CuAlBr4 (space group P-42c) | r²SCAN+rVV10 | E_form: -0.96 eV/atom